Computed values

With r2SCANh, we obtain for Pb5(PO4)2(P2O7) (R-3m) (remark: the crystal is unstable) a reaction energy for loss of solid PbO of -1.38 eV per formula unit of PbO.